DFT results

Task: estimate the r²SCAN result for Fe4MoV5 (P4/mmm).
Answer: on-site magnetic moment m_Mo 0.41 μB

Task: estimate the r²SCAN result for Pd5Ir (Cmmm).
Answer: on-site magnetic moment m_Ir 0.51 μB